compound, symmetry, case, theory, remark, result
orthorhombic C5H3ClCuN2O2, Pbcm, -, HSE, -, maximum absolute site-projected moment within Cu spheres 0.75 μB
NaZnAs, P4/nmm, -, r²SCAN, -, ΔE for the lowest-energy site swap of two unlike atoms 1.97 eV
monoclinic CsCr2TiO8, C2/m, -, r2SCAN+U, -, O 2p orbital occupancy per atom 4.7; O 2p-band center vs. EF (occupied states) -4.49 eV
triclinic ZnVSF5, P-1, -, r2SCAN+U and PBEsol+U, -, highest polar longitudinal optical phonon frequency 694 1/cm
monoclinic RhTeCl, C2/m, mobile electrons, HSE06 + SOC, -, largest ratio of power factor to scattering time at 300 K 27 ×10¹⁰ W/(m K² s); largest ratio of power factor to scattering time at 600 K 67 ×10¹⁰ W/(m K² s); largest ratio of power factor to scattering time at 900 K 93 ×10¹⁰ W/(m K² s)
tetragonal TiMnGa4, P4/mmm, -, r²SCAN, -, Ti 3d orbital occupancy per atom 3.0; Ti 3d-band center vs. EF (occupied states) -2.19 eV; Mn 3d orbital occupancy per atom 5.9; Mn 3d-band center vs. EF (occupied states) -2.18 eV; Ga 4s orbital occupancy per atom 1.1; Ga 4s-band center vs. EF (occupied states) -6.79 eV
trigonal Ti3N, P-31c, -, r²SCAN, -, DOS asymmetry about the Fermi level (excess of states just below over just above) 31 %; smaller of the densities of states just below and just above the Fermi level 0.58 per eV per atom
monoclinic C4H9CuNO3, P21/c, -, r2SCAN+rVV10, -, exfoliation energy 13.4 meV Å⁻²; exfoliation energy 13 meV per atom; ionization potential of the 2D sheet 4.28 eV; χ (monolayer) 2.42 eV
KAgZn2Cl6, C2/c, -, r2SCAN+rVV10, -, Cl 3p orbital occupancy per atom 5.7; Cl 3p-band center vs. VBM (occupied states) -2.50 eV
cubic Zr2IrCu, Fm-3m, -, r²SCAN, -, average atomic basin volume of zirconium from Bader analysis 13.8 Å3; average atomic basin volume of iridium from Bader analysis 26.6 Å3; average atomic basin volume of copper from Bader analysis 16.4 Å3
CaY3Bi4, P2/c, -, r2SCAN+rVV10, -, Vzz at the Ca nucleus 0.02 ×10²¹ V/m²
tetragonal BaAg8Zn4, I4/mmm, -, r²SCAN, -, C11 117 GPa; C12 54.7 GPa; C13 57.1 GPa; C33 130 GPa; C44 9.2 GPa; C66 19.5 GPa
monoclinic Ca2ZnPN, P21/m, positive charge carriers (holes), HSE06 + SOC, -, largest ratio of power factor to scattering time at 300 K 6.4 ×10¹⁰ W/(m K² s); largest ratio of power factor to scattering time at 600 K 20 ×10¹⁰ W/(m K² s); largest ratio of power factor to scattering time at 900 K 34 ×10¹⁰ W/(m K² s)
cubic strontium yttrium oxide (SrY2O4), Fd-3m, -, r²SCAN, -, mean onsite force constant of the strontium atoms 137 N/m; mean onsite force constant of the yttrium atoms 239 N/m; mean onsite force constant of the oxygen atoms 146 N/m
orthorhombic CrCo2Pd6, Fmmm, -, r²SCAN, -, magnetic moment at the Cr site -3.14 μB; magnetic moment at the Co site 2.23 μB
triclinic Ag6ZnSn, P-1, -, r²SCAN, -, unscreened free-carrier plasma energy ħω_p 6.04 eV; minimum unscreened plasma energy over polarizations 5.77 eV; first (lowest) plasmon energy 7.39 eV; plasmonic FOM (−Re ε/Im ε) at 633 nm 1.3; solar absorptance of an opaque sample 23 %; daylight transmittance of a 10 nm film 29 %
orthorhombic Sr2PtO3, Imm2, -, r2SCAN+rVV10, -, average volume per atom 15.1 Å³/atom
BaPtO3, P63cm, -, r²SCAN, -, bulk modulus B 78 GPa
trigonal Bi2In4S9, P-3c1, "V_{Bi}, at the allowed chemical potentials that minimize its formation energy", r2SCAN with HSE06 band edges, further charges may be stable, formation energy in the +3 charge state with the Fermi level at the valence band maximum 0.17 eV; formation energy in the +1 charge state with the Fermi level at the valence band maximum 0.74 eV; formation energy in the -1 charge state with the Fermi level at the valence band maximum 2.31 eV; formation energy in the -3 charge state with the Fermi level at the valence band maximum 4.06 eV
tulameenite (FePt2Cu), -, "(001) face, a half layer of FeCu termination above 2 Pt", r²SCAN, -, isotropic surface stress f (tensile positive) 1.0 N/m
rhombohedral Y8SbTe4Se3, R-3m, -, r2SCAN+rVV10, -, average Y Bader charge 1.65 e; average Sb Bader charge -1.96 e; average Te Bader charge -1.49 e; average Se Bader charge -1.78 e
UIn3, Pm-3m, -, r²SCAN, -, unscreened free-carrier plasma energy ħω_p 4.94 eV; first (lowest) plasmon energy 12.54 eV; plasmonic FOM (−Re ε/Im ε) at 633 nm 0.21; solar absorptance of an opaque sample 37 %; daylight transmittance of a 10 nm film 16 %; average interband ε₂ between 800 and 2500 nm 29
trigonal CoRhAs2, P-3m1, -, r²SCAN, -, "polycrystalline P-wave velocity 5.589 km/s; speed of sound (shear waves, polycrystal) 2.903 km/s; Debye temperature from elastic constants 394.6 K"
orthorhombic CeYS3, Pnma, -, r²SCAN, -, electron effective mass 0.70 m0